Within r²SCAN, SrNb(PO4)2 [C2/m] is found to have a band-gap shift per unit pressure of -24.6 meV/GPa, a computed band-gap deformation potential dE_g/d ln V of 1.51 eV, a computed V(∂E$_g$^dir/∂V) of 0.94 eV, a log-log slope of magnetic moment versus volume of 0.11 and a bulk modulus of elasticity of 61.4 GPa.